Compound, Space group, System, Method, Holes' deformation potential [eV]
orthorhombic Ba5In4Te4S7, Imm2, -, "strained cells' levels (r²SCAN, without spin-orbit coupling)", 1.9
In2GeS, Pna21, "temperature: 900, bands: hse06, carriers: holes, doping: 19", "strained cells' levels (r²SCAN, without spin-orbit coupling)", 1.4
tetragonal ordered Mg0.5Zn0.5S, P-4m2, -, "strained cells' levels (r²SCAN, without spin-orbit coupling)", 1.9
orthorhombic ScAsTe3, Pnma, "temperature: 600, bands: hse06, carriers: holes, doping: 19", "strained cells' levels (r²SCAN, without spin-orbit coupling)", 1.5